Simulation summary

Ta6CrRu3 (P21/m) by DFT-r2SCAN -> unit cell volume 317.4 Å³, number of atoms in the cell 20